Calculated properties

AcH2 [Fm-3m, #225] was studied in r²SCAN, where its plasma energy equals 4.07 eV, its Fermi velocity vF (rms) equals 6.15 ×10⁵ m/s and its ρ0λ product equals 18.7 ×10⁻¹⁶ Ω m².
Pt7MgSi2 [I4/mmm, #139] was studied in r²SCAN, where its plasma energy equals 4.03 eV, its Fermi velocity vF (rms) equals 4.68 ×10⁵ m/s, its ρ0λ product equals 16.3 ×10⁻¹⁶ Ω m², its smallest intraband plasma frequency equals 3.80 eV, its largest principal plasma frequency equals 4.14 eV and its figure of merit ρλ along the optimal transport axis equals 16.0 ×10⁻¹⁶ Ω m².
AgPt3Hf2 [P4mm, #99] was studied in r²SCAN, where its plasma energy equals 4.67 eV, its Fermi velocity vF (rms) equals 7.19 ×10⁵ m/s, its ρ0λ product equals 16.9 ×10⁻¹⁶ Ω m², its smallest intraband plasma frequency equals 4.00 eV, its largest principal plasma frequency equals 4.97 eV and its figure of merit ρλ along the optimal transport axis equals 14.6 ×10⁻¹⁶ Ω m².
ordered TiPdAgIn0.5Al0.5 [P-4m2, #115] was studied in r²SCAN, where its plasma energy equals 2.52 eV, its Fermi velocity vF (rms) equals 2.96 ×10⁵ m/s, its ρ0λ product equals 24.3 ×10⁻¹⁶ Ω m², its smallest intraband plasma frequency equals 2.36 eV, its largest principal plasma frequency equals 2.60 eV and its figure of merit ρλ along the optimal transport axis equals 22.8 ×10⁻¹⁶ Ω m².
Within r²SCAN, PtNiSi2 [P4mm, #99] is found to have a plasma energy of 4.74 eV, a Fermi velocity vF (rms) of 6.74 ×10⁵ m/s, a ρ0λ product of 17.7 ×10⁻¹⁶ Ω m², a smallest intraband plasma frequency of 4.51 eV, a largest principal plasma frequency of 5.16 eV and a figure of merit ρλ along the optimal transport axis of 14.1 ×10⁻¹⁶ Ω m².
Within r²SCAN+rVV10, La4Y3ScSe8 [R-3m] is found to have a plasma energy of 4.91 eV, a Fermi velocity vF (rms) of 6.73 ×10⁵ m/s, a ρ0λ product of 14.6 ×10⁻¹⁶ Ω m², a smallest intraband plasma frequency of 4.81 eV, a largest principal plasma frequency of 5.10 eV and a figure of merit ρλ along the optimal transport axis of 13.4 ×10⁻¹⁶ Ω m².
Within r²SCAN, Zn2Cu3Sr3 [Cmcm, #63] is found to have a plasma energy of 3.20 eV, a Fermi velocity vF (rms) of 4.11 ×10⁵ m/s, a ρ0λ product of 22.3 ×10⁻¹⁶ Ω m², a smallest intraband plasma frequency of 2.29 eV, a largest principal plasma frequency of 3.67 eV and a figure of merit ρλ along the optimal transport axis of 17.3 ×10⁻¹⁶ Ω m².
Within r²SCAN, Ru5V2P [Pbam, #55] is found to have a plasma energy of 2.54 eV, a Fermi velocity vF (rms) of 3.13 ×10⁵ m/s, a ρ0λ product of 24.8 ×10⁻¹⁶ Ω m², a smallest intraband plasma frequency of 2.29 eV, a largest principal plasma frequency of 2.92 eV and a figure of merit ρλ along the optimal transport axis of 19.7 ×10⁻¹⁶ Ω m².